DFT results

the yttrium scandium oxide Y7ScO12 (No. 6) was studied in MACE-MPA-0 (machine-learned potential), where its highest zone-centre vibration of the computed cell equals 592.1 cm⁻¹.
intermetallic Ti3Ag (No. 194) was studied in EAM (force field), where its highest zone-centre vibration of the computed cell equals 262.2 cm⁻¹.
MgHgGe2As4 (No. 82) was studied in optPBE-vdW, where its highest zone-centre vibration of the computed cell equals 279.3 cm⁻¹.
Within HSE06+D3, HfZr2S6 (P-31m) is found to have a highest zone-centre vibration of the computed cell of 334.6 cm⁻¹.
Within rVV10, SrPbO2 (P4mm) is found to have a highest zone-centre vibration of the computed cell of 405.8 cm⁻¹.
wurtzite HgS (P63mc) was studied in DFT (r2SCAN), where its highest zone-centre vibration of the computed cell equals 282.2 cm⁻¹.
Within DFT (r2SCAN), intermetallic MgSc3FeCo (No. 139) (remark: doubtful: the cells may be in different spin or electronic states, so their differences needn't come from the stated change) is found to have a highest zone-centre vibration of the computed cell of 322.6 cm⁻¹ and an energy of mixing from MgSc3Co2 and MgSc3Fe2 in the P4/mmm structure of 18.73 meV/atom.
Within DFT (PBEsol), the strontium tungsten oxide Sr2WO5 (No. 15) (-2.4% biaxial strain in the (001) plane) is found to have a highest zone-centre vibration of the computed cell of 861.6 cm⁻¹, an energy relative to the unstrained cell of 8.668 meV/atom and a mean in-plane stress, positive in tension of -4.242 GPa.
Within DFT (PBEsol), K2OsO2Br2Cl2 (No. 69) is found to have a highest zone-centre vibration of the computed cell of 917.6 cm⁻¹.
Within PET-MAD-S 1.6 (machine-learned potential), the barium phosphide Ba5P3 (No. 193) is found to have a highest zone-centre vibration of the computed cell of 212.8 cm⁻¹.
Hg4Zn4Se3S5 (P1) was studied in DFT (PBEsol), where its highest zone-centre vibration of the computed cell equals 316.6 cm⁻¹ and its energy of mixing from HgZnS2 and HgZnSe2 in the Pna21 structure equals 1.644 meV/atom.